Calculated properties

At the r²SCAN level, MnZn5 (Amm2) shows a net magnetic moment μ of 0.00 Bohr magnetons per atom.

At the r²SCAN level, Sc<sub>4</sub>Sn<sub>2</sub>C (I4/mmm) shows a ΔH<sub>f</sub> of -0.85 eV/atom.

According to r²SCAN, ScZr2Ru5B2 (P4/mbm) has a V<sub>zz</sub>(Sc) of -1.20 ×10²¹ V/m², a (V<sub>xx</sub> − V<sub>yy</sub>)/V<sub>zz</sub> at the Sc site of 0.00, a Sc quadrupolar coupling constant C<sub>Q</sub> (absolute value) of 6.39 MHz, a position of the highest-frequency peak in the scandium NQR spectrum of 1.37 MHz, a V<sub>zz</sub>(Zr) of 5.34 ×10²¹ V/m² and a (V<sub>xx</sub> − V<sub>yy</sub>)/V<sub>zz</sub> at the Zr site of 0.21.

According to r²SCAN+U, LaNiB<sub>3</sub>O<sub>7</sub> (Cmme) has a net magnetic moment μ of 0.00 Bohr magnetons per atom.

According to r²SCAN, MnFe<sub>6</sub>Ga<sub>6</sub> (R-3m) has a G-modulus of 41 GPa and a Young's modulus E of 111 GPa.

At the r²SCAN level, Hf<sub>2</sub>WFe<sub>5</sub>B<sub>2</sub> (P4/mbm) shows a V<sub>zz</sub>(B) of 0.09 ×10²¹ V/m², a (V<sub>xx</sub> − V<sub>yy</sub>)/V<sub>zz</sub> at the B site of 0.06, a B quadrupolar coupling constant C<sub>Q</sub> (absolute value) of 0.088 MHz and a position of the highest-frequency peak in the boron NQR spectrum of 0.044 MHz.

At the r²SCAN+rVV10 level, HfTa<sub>2</sub>Te<sub>6</sub> (C2/m) shows a computed band-gap energy (incl. SOC) of 0.00 eV.

According to r²SCAN, high carnegieite (NaAlSiO<sub>4</sub>) has a frequency ω of the strongest infrared-active mode of 973 cm-1, an intensity of the strongest IR band of 1351 km/mol, a ΣI_IR of 4278 km/mol and a highest polar LO phonon frequency of 1163 cm-1.

According to r²SCAN, Li4CuCl5 (R3m) has a computed largest eigenvalue gap in the neighborhood of the Fermi level of 2.266 eV and a computed occupied-unoccupied gap of 2.266 eV.

At the r²SCAN+rVV10 level, NbMoS<sub>4</sub> (R3m) (at 1.5 GPa) shows a D(E) averaged from about 0.2 eV below to about 0.2 eV above E<sub>F</sub> of 0.431 states/eV per atom.

At the r²SCAN shifted to the HSE06 gap level, RbPb2F5 (Immm) shows an index of refraction along a at a wavelength of 589 nm of 1.78, a refractive index for 589 nm light polarised parallel to the b-axis of 1.75 and a refractive index at 589 nm for light polarized along c of 1.76.

At the r²SCAN+rVV10 shifted to the HSE06 gap level, C<sub>15</sub>H<sub>17</sub>Cl<sub>2</sub>NO (Cc) shows a refractive index for 589 nm light polarised parallel to the b-axis of 1.70, a refractive index n for 589 nm light polarised at 16° to the c axis of 1.73 and a refractive index at 589 nm for light polarized at 14° to a of 1.79.